First-principles data

Meep, on r²SCAN predicts that A15 V3Ir has a dense-line contrast of the mask of 92.0 % and a best focus (BF) difference between two pitches on the photomask of 10.5 nm.

Meep, on r²SCAN gives Hg2Tl7 in P-3m1 a dense-line contrast of the mask of 94.6 % and a best focus (BF) difference between two pitches on the photomask of 19.0 nm.